compound	symmetry	functional	result
pyrite-type lead dioxide	-	r²SCAN	elastic modulus c11 231 GPa; elastic modulus c12 127 GPa; elastic modulus c44 75.1 GPa
Ag2NbVS4	#187	r²SCAN	4d-projected local density of states at the Fermi level per eV per silver atom 0.005; 4d-projected local density of states at the Fermi level per eV per niobium atom 0.25; 3d-projected local density of states at the Fermi level per eV per vanadium atom 0.060; 3p-projected local density of states at the Fermi level per eV per sulfur atom 0.016